| Compound | Symmetry | Method | Result |
|---|---|---|---|
| ZrTaNi₄Si₄ | Cmmm | PBEsol | unit cell volume (Z = 2) 259.4 Å³ |
| AgCoNbO₄ | P4₃22 | PBE+U | unit cell volume (Z = 4) 364.0 Å³ |